Within HSE06, the B 1s core level of tetragonal LaIr₄B₄ (space group P4₂/n, No. 86) is found to have a XPS binding energy referenced to E_F of 188.65 eV.